Fe5Co3NiPd [Cm], +0.75% uniaxial strain along [010] / PBEsol / first-shell Pd bond distance (max.) 2.850 Å / average Poisson strain -0.249 %